First-principles data

Formula  Symmetry  Functional  Result
C1 Hf1 In1 Ti1  P3̄m1  r2SCAN  5d orbital population per Hf atom (occupied states) 2.9; 3d orbital population per Ti atom (occupied states) 2.8; titanium 3d band centre (filled states only, Fermi level at zero) -2.12 eV; 5s orbital population per In atom (occupied states) 1.2; indium 5s band centre (filled states only, Fermi level at zero) -5.39 eV; 5p orbital population per In atom (occupied states) 2.3
Eu1 Ge2 Li1  Pnma  r2SCAN  4p orbital population per Ge atom (occupied states) 3.0; germanium 4p band centre (filled states only, Fermi level at zero) -2.39 eV
In1 Pd3 Sb2  P2₁/m  r2SCAN  5s orbital population per Sb atom (occupied states) 1.7; antimony 5s band centre (filled states only, Fermi level at zero) -9.56 eV; 5p orbital population per Sb atom (occupied states) 3.2; antimony 5p band centre (filled states only, Fermi level at zero) -3.70 eV
Bi1 In1 Na2 O4  P2/m  r2SCAN  6s orbital population per Bi atom (occupied states) 1.8; normalized first moment of the occupied Bi 6s projected density of states about the VBM -8.62 eV; 6p orbital population per Bi atom (occupied states) 1.4; normalized first moment of the occupied Bi 6p projected density of states about the VBM -4.23 eV; 5s orbital population per In atom (occupied states) 0.6; normalized first moment of the occupied In 5s projected density of states about the VBM -5.53 eV